Calculations on Ag2Te2Se3 (P-1) with r2SCAN+rVV10 yield a cell volume (Z = 1) of 177.3 Å³.